optB86b-vdW predicts that MgPtI6 (space group #149) has a calculated energy band gap of 0.99 eV. PBE predicts that PrRuSi2 (space group #11) (remark: 4f levels left out) has a calculated energy band gap of 0.00 eV. PBE gives ScB3N4 (space group P-43m) a calculated energy band gap of 2.91 eV. DD-r2SCANH with spin-orbit coupling predicts that La2SiO4Te (space group #57) has a calculated energy band gap of 3.59 eV. PBEsol gives MgZnO2 (space group P3m1) a calculated energy band gap of 1.53 eV. Measurements on Mg0.5Zn0.5O (alloy) find a band gap of 4.5 eV (film). HSE06 predicts that Cs2Ta3I6Cl3 (space group #148) has a calculated energy band gap of 1.91 eV. r2SCAN predicts that CsLaHg2Cd2 (space group #164) has a calculated energy band gap of 0.00 eV. PBE predicts that C15 HfW2 (space group Fd-3m) (+0.5% uniaxial strain along [111]) has a calculated energy band gap of 0.00 eV.